First-principles data

* Sr4BiAsO (No. 107): r2SCAN with spin–orbit coupling intrinsic Seebeck coefficient along the a axis at 600 K -68 uV/K, intrinsic Seebeck coefficient along the a axis at 900 K -72 uV/K, intrinsic Seebeck coefficient along the c axis at 600 K -932 uV/K, intrinsic Seebeck coefficient along the c axis at 900 K -604 uV/K
* Ag3VSe3S (R3m): r2SCAN with spin–orbit coupling (remark: The undoped crystal's own electrons and holes change the coefficient by 10 μV/K or more up to 10¹⁸ per cm³ at 600 K and up to 10¹⁹ at 900 K, and the second set's often at heavier doping and lower temperature too. Those values hang on the gap, and on giving electrons and holes the same relaxation time. r2SCAN usually makes a gap too narrow. HSE06 gives these bands a gap of 1.53 eV) intrinsic Seebeck coefficient along the a axis at 600 K 536 uV/K, intrinsic Seebeck coefficient along the a axis at 900 K 397 uV/K, intrinsic Seebeck coefficient along the c axis at 600 K 541 uV/K, intrinsic Seebeck coefficient along the c axis at 900 K 404 uV/K
* CdSnAsP (No. 24): r2SCAN with spin–orbit coupling (remark: The undoped crystal's own electrons and holes change the coefficient by 10 μV/K or more up to 10¹⁸ per cm³ at 600 K and up to 10¹⁹ at 900 K, and the second set's often at heavier doping and lower temperature too. Those values, of which some even have their sign reversed, hang on the gap, and on giving electrons and holes the same relaxation time. r2SCAN usually makes a gap too narrow. HSE06 gives these bands a gap of 0.75 eV) intrinsic Seebeck coefficient along the c axis at 300 K -490 uV/K, intrinsic Seebeck coefficient along the c axis at 600 K -247 uV/K, intrinsic Seebeck coefficient along the c axis at 900 K -156 uV/K
* CuPt-ordered InGaAs2: HSE06 with spin–orbit coupling intrinsic thermopower at 300 K -468 uV/K, intrinsic thermopower at 600 K -256 uV/K, intrinsic thermopower at 900 K -172 uV/K
* HgCdSe2 (No. 31): HSE06 with spin–orbit coupling intrinsic thermopower at 300 K -795 uV/K, intrinsic thermopower at 600 K -405 uV/K, intrinsic thermopower at 900 K -271 uV/K